Calculated properties

According to DFT-HSE06, a nearest-neighbor B_{Ga}–C_{Ga} pair in wurtzite GaN in P6₃mc has a pair binding energy for B_{Ga}× + C_{Ga}•• → (B_{Ga}-C_{Ga})•• (isolated defects minus complex) of 1.04 eV and a pair binding energy for B_{Ga}× + C_{Ga}• → (B_{Ga}-C_{Ga})• (isolated defects minus complex) of 0.61 eV.